Ti13Ir8Al9 (R3m)
functional: r2SCAN
⟨V_Bader⟩(Ti): 10.7 Å^3
⟨V_Bader⟩(Ir): 32.2 Å^3
⟨V_Bader⟩(Al): 7.6 Å^3

SrCu4Zn4 (I4/m)
functional: r2SCAN
⟨V_Bader⟩(Sr): 20.9 Å^3
⟨V_Bader⟩(Cu): 14.7 Å^3
⟨V_Bader⟩(Zn): 17.7 Å^3

Ca2Pd3ZnAl4 (P-4m2)
functional: r2SCAN
⟨V_Bader⟩(Ca): 14.1 Å^3
⟨V_Bader⟩(Pd): 32.0 Å^3
⟨V_Bader⟩(Zn): 21.9 Å^3
⟨V_Bader⟩(Al): 11.0 Å^3

La5SbS4 (Immm)
functional: r2SCAN+rVV10
⟨V_Bader⟩(La): 23.1 Å^3
⟨V_Bader⟩(Sb): 39.3 Å^3
⟨V_Bader⟩(S): 29.2 Å^3

Ba2InBi3 (Pnma)
functional: r2SCAN+rVV10
⟨V_Bader⟩(Ba): 30.3 Å^3
⟨V_Bader⟩(In): 28.0 Å^3
⟨V_Bader⟩(Bi): 44.2 Å^3

AuSn3 (I4/mmm)
functional: r2SCAN
⟨V_Bader⟩(Au): 26.3 Å^3
⟨V_Bader⟩(Sn): 25.6 Å^3

Li4Hg4In3 (P2/m)
functional: r2SCAN
⟨V_Bader⟩(Li): 3.8 Å^3
⟨V_Bader⟩(Hg): 31.4 Å^3
⟨V_Bader⟩(In): 28.9 Å^3

Ti3Pt5 (Fmmm)
functional: r2SCAN
⟨V_Bader⟩(Ti): 9.5 Å^3
⟨V_Bader⟩(Pt): 18.8 Å^3